Computed values

[r²SCAN + SOC] Al2SrGe2 (P-3m1, No. 164) (remark: The undoped crystal's own electrons and holes change the coefficient by 10 μV/K or more up to 10²⁰ per cm³ at 300 K, up to 10²⁰ at 600 K and up to 10²⁰ at 900 K, and the second set's often at heavier doping and lower temperature too. Those values, of which some even have their sign reversed, hang on the overlap, and on giving electrons and holes the same relaxation time. r2SCAN can close a real gap. HSE06 gives these bands no gap): intrinsic a-axis conductivity per unit relaxation time (σa/τ) at T = 300 K = 17 ×10¹⁸ per Ω m s, intrinsic a-axis conductivity per unit relaxation time (σa/τ) at T = 600 K = 23 ×10¹⁸ per Ω m s, intrinsic a-axis conductivity per unit relaxation time (σa/τ) at T = 900 K = 31 ×10¹⁸ per Ω m s, σcc/τ at zero doping and T = 300 K = 5.4 ×10¹⁸ per Ω m s, σcc/τ at zero doping and T = 600 K = 7.5 ×10¹⁸ per Ω m s, σcc/τ at zero doping and T = 900 K = 10 ×10¹⁸ per Ω m s
[HSE06 + SOC] RuNbP (Pnma, No. 62): intrinsic a-axis conductivity per unit relaxation time (σa/τ) at T = 300 K = 91 ×10¹⁸ per Ω m s, intrinsic a-axis conductivity per unit relaxation time (σa/τ) at T = 600 K = 91 ×10¹⁸ per Ω m s, intrinsic a-axis conductivity per unit relaxation time (σa/τ) at T = 900 K = 92 ×10¹⁸ per Ω m s, intrinsic σ/τ along b at 300 K = 100 ×10¹⁸ per Ω m s, intrinsic σ/τ along b at 600 K = 100 ×10¹⁸ per Ω m s, intrinsic σ/τ along b at 900 K = 100 ×10¹⁸ per Ω m s
[r²SCAN + SOC] Al2SiTe (I-42d, No. 122) (remark: The undoped crystal's own electrons and holes change the coefficient by 10 μV/K or more up to 10¹⁸ per cm³ at 900 K, and the second set's often at heavier doping and lower temperature too. Those values hang on the gap, and on giving electrons and holes the same relaxation time. r2SCAN usually makes a gap too narrow. HSE06 gives these bands a gap of 1.45 eV): σ/τ (undoped, 600 K) = 8e-05 ×10¹⁸ per Ω m s, σ/τ (undoped, 900 K) = 0.0072 ×10¹⁸ per Ω m s
[r²SCAN + SOC] SrIr2B2 (Fddd) (remark: The undoped crystal's own electrons and holes change the coefficient by 10 μV/K or more up to 10²¹ per cm³ at 300 K, up to 10²¹ at 600 K and up to 10²¹ at 900 K, and the second set's often at heavier doping and lower temperature too. Those values hang on the overlap, and on giving electrons and holes the same relaxation time. r2SCAN can close a real gap. HSE06 gives these bands no gap): intrinsic a-axis conductivity per unit relaxation time (σa/τ) at T = 300 K = 93 ×10¹⁸ per Ω m s, intrinsic a-axis conductivity per unit relaxation time (σa/τ) at T = 600 K = 94 ×10¹⁸ per Ω m s, intrinsic a-axis conductivity per unit relaxation time (σa/τ) at T = 900 K = 98 ×10¹⁸ per Ω m s, intrinsic σ/τ along b at 300 K = 150 ×10¹⁸ per Ω m s, intrinsic σ/τ along b at 600 K = 150 ×10¹⁸ per Ω m s, intrinsic σ/τ along b at 900 K = 150 ×10¹⁸ per Ω m s
[r²SCAN + SOC] Bi2Sr2O2Se3 (C2/m, No. 12) (remark: The undoped crystal's own electrons and holes change the coefficient by 10 μV/K or more up to 10¹⁸ per cm³ at 900 K, and the second set's often at heavier doping and lower temperature too. Those values hang on the gap, and on giving electrons and holes the same relaxation time. r2SCAN usually makes a gap too narrow. HSE06 gives these bands a gap of 1.24 eV): undoped electrical conductivity over relaxation time along the best-conducting direction at 600 K = 0.00066 ×10¹⁸ per Ω m s, undoped electrical conductivity over relaxation time along the best-conducting direction at 900 K = 0.035 ×10¹⁸ per Ω m s, electrical conductivity divided by relaxation time (undoped, second-best conducting axis, 600 K) = 0.00046 ×10¹⁸ per Ω m s, electrical conductivity divided by relaxation time (undoped, second-best conducting axis, 900 K) = 0.023 ×10¹⁸ per Ω m s, undoped σ/τ along the least conducting axis at 600 K = 6.9e-05 ×10¹⁸ per Ω m s, undoped σ/τ along the least conducting axis at 900 K = 0.0036 ×10¹⁸ per Ω m s
[r²SCAN + SOC] NiNbTe5 (Cmcm, No. 63) (remark: The undoped crystal's own electrons and holes change the coefficient by 10 μV/K or more up to 10²¹ per cm³ at 300 K, up to 10²¹ at 600 K and up to 10²¹ at 900 K, and the second set's often at heavier doping and lower temperature too. Those values, of which some even have their sign reversed, hang on the overlap, and on giving electrons and holes the same relaxation time. r2SCAN can close a real gap. HSE06 gives these bands no gap): σ/τ (undoped, 300 K) = 140 ×10¹⁸ per Ω m s, σ/τ (undoped, 600 K) = 140 ×10¹⁸ per Ω m s, σ/τ (undoped, 900 K) = 140 ×10¹⁸ per Ω m s
[HSE06] TmP5 (P2_1/m, No. 11): σ/τ (undoped, 600 K) = 0.0052 ×10¹⁸ per Ω m s, σ/τ (undoped, 900 K) = 0.088 ×10¹⁸ per Ω m s
[r²SCAN + SOC] ZrI2 (Pmn21) (remark: The undoped crystal's own electrons and holes change the coefficient by 10 μV/K or more up to 10¹⁸ per cm³ at 300 K, up to 10²⁰ at 600 K and up to 10²⁰ at 900 K, and the second set's often at heavier doping and lower temperature too. Those values, of which some even have their sign reversed, hang on the gap, and on giving electrons and holes the same relaxation time. r2SCAN usually makes a gap too narrow. HSE06 gives these bands a gap of 0.65 eV): σ/τ (undoped, 300 K) = 0.017 ×10¹⁸ per Ω m s, σ/τ (undoped, 600 K) = 0.70 ×10¹⁸ per Ω m s, σ/τ (undoped, 900 K) = 2.8 ×10¹⁸ per Ω m s
[HSE06 + SOC] Al2CaTe4 (P4/nbm, No. 125): σ/τ (undoped, 900 K) = 7.6e-05 ×10¹⁸ per Ω m s
[r²SCAN + SOC] Zn2HgSe3 (Cc, No. 9) (remark: The undoped crystal's own electrons and holes change the coefficient by 10 μV/K or more up to 10¹⁸ per cm³ at 900 K, and the second set's often at heavier doping and lower temperature too. Those values hang on the gap, and on giving electrons and holes the same relaxation time. r2SCAN usually makes a gap too narrow. HSE06 gives these bands a gap of 1.32 eV): σ/τ (undoped, 600 K) = 0.0015 ×10¹⁸ per Ω m s, σ/τ (undoped, 900 K) = 0.038 ×10¹⁸ per Ω m s
[HSE06 + SOC] ordered Ge0.3125Si0.6875 (P1, No. 1): σ/τ (undoped, 600 K) = 0.00040 ×10¹⁸ per Ω m s, σ/τ (undoped, 900 K) = 0.022 ×10¹⁸ per Ω m s
[r²SCAN + SOC] CuScSi (Pnma, No. 62) (remark: The undoped crystal's own electrons and holes change the coefficient by 10 μV/K or more up to 10²¹ per cm³ at 300 K, up to 10²¹ at 600 K and up to 10²¹ at 900 K, and the second set's often at heavier doping and lower temperature too. Those values hang on the overlap, and on giving electrons and holes the same relaxation time. r2SCAN can close a real gap. HSE06 gives these bands no gap): intrinsic a-axis conductivity per unit relaxation time (σa/τ) at T = 300 K = 47 ×10¹⁸ per Ω m s, intrinsic a-axis conductivity per unit relaxation time (σa/τ) at T = 600 K = 49 ×10¹⁸ per Ω m s, intrinsic a-axis conductivity per unit relaxation time (σa/τ) at T = 900 K = 54 ×10¹⁸ per Ω m s, intrinsic σ/τ along b at 300 K = 110 ×10¹⁸ per Ω m s, intrinsic σ/τ along b at 600 K = 110 ×10¹⁸ per Ω m s, intrinsic σ/τ along b at 900 K = 120 ×10¹⁸ per Ω m s
[r²SCAN + SOC] BiSr4AsO (I4mm, No. 107): σ/τ (undoped, 600 K) = 0.00014 ×10¹⁸ per Ω m s, σ/τ (undoped, 900 K) = 0.0074 ×10¹⁸ per Ω m s
[HSE06 + SOC] BaLi2Si (Pmmn, No. 59): σcc/τ at zero doping and T = 300 K = 5.9 ×10¹⁸ per Ω m s, σcc/τ at zero doping and T = 600 K = 8.4 ×10¹⁸ per Ω m s, σcc/τ at zero doping and T = 900 K = 11 ×10¹⁸ per Ω m s
[HSE06 + SOC] CuBiSrSe3 (P2_1/m, No. 11): undoped electrical conductivity over relaxation time along the best-conducting direction at 600 K = 0.0042 ×10¹⁸ per Ω m s, undoped electrical conductivity over relaxation time along the best-conducting direction at 900 K = 0.11 ×10¹⁸ per Ω m s, electrical conductivity divided by relaxation time (undoped, second-best conducting axis, 600 K) = 0.00099 ×10¹⁸ per Ω m s, electrical conductivity divided by relaxation time (undoped, second-best conducting axis, 900 K) = 0.025 ×10¹⁸ per Ω m s, undoped σ/τ along the least conducting axis at 600 K = 3.6e-05 ×10¹⁸ per Ω m s, undoped σ/τ along the least conducting axis at 900 K = 0.0017 ×10¹⁸ per Ω m s
[HSE06 + SOC] NiTaB2 (Pnma, No. 62): σ/τ (undoped, 300 K) = 230 ×10¹⁸ per Ω m s, σ/τ (undoped, 600 K) = 230 ×10¹⁸ per Ω m s, σ/τ (undoped, 900 K) = 230 ×10¹⁸ per Ω m s
[r²SCAN + SOC] SnAg2Se2S (Cmc2_1, No. 36) (remark: The undoped crystal's own electrons and holes change the coefficient by 10 μV/K or more up to 10¹⁸ per cm³ at 300 K, up to 10¹⁹ at 600 K and up to 10²⁰ at 900 K, and the second set's often at heavier doping and lower temperature too. Those values, of which some even have their sign reversed, hang on the gap, and on giving electrons and holes the same relaxation time. r2SCAN usually makes a gap too narrow. HSE06 gives these bands a gap of 0.80 eV): σ/τ (undoped, 300 K) = 0.017 ×10¹⁸ per Ω m s, σ/τ (undoped, 600 K) = 0.42 ×10¹⁸ per Ω m s, σ/τ (undoped, 900 K) = 1.4 ×10¹⁸ per Ω m s
[HSE06 + SOC] Al5P3Se3 (Pmm2, No. 25): intrinsic a-axis conductivity per unit relaxation time (σa/τ) at T = 900 K = 0.00040 ×10¹⁸ per Ω m s, intrinsic σ/τ along b at 900 K = 0.00014 ×10¹⁸ per Ω m s, σcc/τ at zero doping and T = 900 K = 0.00019 ×10¹⁸ per Ω m s
[HSE06 + SOC] ScBi3Se6 (P2_1/m, No. 11): undoped σ/τ along the least conducting axis at 300 K = 1.9e-05 ×10¹⁸ per Ω m s, undoped σ/τ along the least conducting axis at 600 K = 0.014 ×10¹⁸ per Ω m s, undoped σ/τ along the least conducting axis at 900 K = 0.12 ×10¹⁸ per Ω m s
[HSE06 + SOC] SiAsS (P-1, No. 2): σ/τ (undoped, 900 K) = 5.1e-05 ×10¹⁸ per Ω m s
[r²SCAN + SOC] Ag2HgSiO4 (Fmm2) (remark: The undoped crystal's own electrons and holes change the coefficient by 10 μV/K or more up to 10²⁰ per cm³ at 300 K, up to 10²¹ at 600 K and up to 10²¹ at 900 K, and the second set's often at heavier doping and lower temperature too. Those values, of which some even have their sign reversed, hang on the gap, and on giving electrons and holes the same relaxation time. r2SCAN usually makes a gap too narrow. HSE06 gives these bands a gap of 1.09 eV): σ/τ (undoped, 300 K) = 0.85 ×10¹⁸ per Ω m s, σ/τ (undoped, 600 K) = 3.4 ×10¹⁸ per Ω m s, σ/τ (undoped, 900 K) = 7.0 ×10¹⁸ per Ω m s
[r²SCAN + SOC] Rh2S3O12 (R-3, No. 148) (remark: The holes are so heavy that they may hop rather than move in bands, which the calculation assumes): intrinsic a-axis conductivity per unit relaxation time (σa/τ) at T = 900 K = 3.4e-05 ×10¹⁸ per Ω m s, σcc/τ at zero doping and T = 900 K = 3.2e-05 ×10¹⁸ per Ω m s
[r²SCAN + SOC] hexagonal BiNa3 (P6_3/mmc, No. 194) (remark: The undoped crystal's own electrons and holes change the coefficient by 10 μV/K or more up to 10¹⁹ per cm³ at 300 K, up to 10²⁰ at 600 K and up to 10²⁰ at 900 K, and the second set's often at heavier doping and lower temperature too. Those values, of which some even have their sign reversed, hang on the gap, and on giving electrons and holes the same relaxation time. r2SCAN can close a real gap): σ/τ (undoped, 300 K) = 0.63 ×10¹⁸ per Ω m s, σ/τ (undoped, 600 K) = 1.6 ×10¹⁸ per Ω m s, σ/τ (undoped, 900 K) = 3.0 ×10¹⁸ per Ω m s
[HSE06 + SOC] SnZnLi2 (Fm-3m, No. 225): σ/τ (undoped, 300 K) = 990 ×10¹⁸ per Ω m s, σ/τ (undoped, 600 K) = 990 ×10¹⁸ per Ω m s, σ/τ (undoped, 900 K) = 990 ×10¹⁸ per Ω m s
[r²SCAN + SOC] SnTa3S6 (P63/mcm) (remark: The undoped crystal's own electrons and holes change the coefficient by 10 μV/K or more up to 10²¹ per cm³ at 300 K, up to 10²¹ at 600 K and up to 10²¹ at 900 K, and the second set's often at heavier doping and lower temperature too. Those values hang on the overlap, and on giving electrons and holes the same relaxation time. r2SCAN can close a real gap. HSE06 gives these bands no gap): intrinsic a-axis conductivity per unit relaxation time (σa/τ) at T = 300 K = 160 ×10¹⁸ per Ω m s, intrinsic a-axis conductivity per unit relaxation time (σa/τ) at T = 600 K = 160 ×10¹⁸ per Ω m s, intrinsic a-axis conductivity per unit relaxation time (σa/τ) at T = 900 K = 150 ×10¹⁸ per Ω m s, σcc/τ at zero doping and T = 300 K = 6.3 ×10¹⁸ per Ω m s, σcc/τ at zero doping and T = 600 K = 6.1 ×10¹⁸ per Ω m s, σcc/τ at zero doping and T = 900 K = 6.0 ×10¹⁸ per Ω m s
[r²SCAN + SOC] Ge3SeS2 (P2_1/m, No. 11) (remark: The undoped crystal's own electrons and holes change the coefficient by 10 μV/K or more up to 10¹⁸ per cm³ at 600 K and up to 10¹⁹ at 900 K, and the second set's often at heavier doping and lower temperature too. Those values, of which some even have their sign reversed, hang on the gap, and on giving electrons and holes the same relaxation time. r2SCAN usually makes a gap too narrow. HSE06 gives these bands a gap of 0.88 eV): σ/τ (undoped, 300 K) = 1.6e-05 ×10¹⁸ per Ω m s, σ/τ (undoped, 600 K) = 0.016 ×10¹⁸ per Ω m s, σ/τ (undoped, 900 K) = 0.20 ×10¹⁸ per Ω m s
[HSE06 + SOC] Ba5As2OS (Cmc21): σ/τ (undoped, 600 K) = 7.5e-05 ×10¹⁸ per Ω m s, σ/τ (undoped, 900 K) = 0.0049 ×10¹⁸ per Ω m s
[r²SCAN + SOC] TiSe3 (P21/m) (remark: The undoped crystal's own electrons and holes change the coefficient by 10 μV/K or more up to 10¹⁹ per cm³ at 300 K, up to 10²⁰ at 600 K and up to 10²⁰ at 900 K, and the second set's often at heavier doping and lower temperature too. Those values, of which some even have their sign reversed, hang on the gap, and on giving electrons and holes the same relaxation time. r2SCAN usually makes a gap too narrow. HSE06 gives these bands a gap of 0.46 eV): undoped σ/τ along the least conducting axis at 300 K = 0.046 ×10¹⁸ per Ω m s, undoped σ/τ along the least conducting axis at 600 K = 0.33 ×10¹⁸ per Ω m s, undoped σ/τ along the least conducting axis at 900 K = 0.75 ×10¹⁸ per Ω m s
[HSE06 + SOC] K2GeAs2 (Ibam, No. 72): intrinsic a-axis conductivity per unit relaxation time (σa/τ) at T = 900 K = 0.00032 ×10¹⁸ per Ω m s, intrinsic σ/τ along b at 900 K = 0.00030 ×10¹⁸ per Ω m s, σcc/τ at zero doping and T = 900 K = 0.0012 ×10¹⁸ per Ω m s
[HSE06 + SOC] Sn2Sb2Te5 (P-3m1, No. 164): intrinsic a-axis conductivity per unit relaxation time (σa/τ) at T = 300 K = 0.038 ×10¹⁸ per Ω m s, intrinsic a-axis conductivity per unit relaxation time (σa/τ) at T = 600 K = 0.76 ×10¹⁸ per Ω m s, intrinsic a-axis conductivity per unit relaxation time (σa/τ) at T = 900 K = 2.9 ×10¹⁸ per Ω m s, σcc/τ at zero doping and T = 300 K = 0.010 ×10¹⁸ per Ω m s, σcc/τ at zero doping and T = 600 K = 0.27 ×10¹⁸ per Ω m s, σcc/τ at zero doping and T = 900 K = 1.2 ×10¹⁸ per Ω m s
[r²SCAN + SOC] Ag2SnTeSe2 (Cmc21) (remark: The undoped crystal's own electrons and holes change the coefficient by 10 μV/K or more up to 10¹⁸ per cm³ at 300 K, up to 10¹⁹ at 600 K and up to 10²⁰ at 900 K, and the second set's often at heavier doping and lower temperature too. Those values, of which some even have their sign reversed, hang on the gap, and on giving electrons and holes the same relaxation time. r2SCAN usually makes a gap too narrow. HSE06 gives these bands a gap of 0.63 eV): σ/τ (undoped, 300 K) = 0.032 ×10¹⁸ per Ω m s, σ/τ (undoped, 600 K) = 0.43 ×10¹⁸ per Ω m s, σ/τ (undoped, 900 K) = 1.2 ×10¹⁸ per Ω m s
[r²SCAN + SOC] CdKSb (P4/nmm, No. 129) (remark: The undoped crystal's own electrons and holes change the coefficient by 10 μV/K or more up to 10²⁰ per cm³ at 300 K, up to 10²⁰ at 600 K and up to 10²⁰ at 900 K, and the second set's often at heavier doping and lower temperature too. Those values, of which some even have their sign reversed, hang on the gap, and on giving electrons and holes the same relaxation time. r2SCAN usually makes a gap too narrow. HSE06 gives these bands a gap of 0.14 eV): intrinsic a-axis conductivity per unit relaxation time (σa/τ) at T = 300 K = 7.4 ×10¹⁸ per Ω m s, intrinsic a-axis conductivity per unit relaxation time (σa/τ) at T = 600 K = 13 ×10¹⁸ per Ω m s, intrinsic a-axis conductivity per unit relaxation time (σa/τ) at T = 900 K = 19 ×10¹⁸ per Ω m s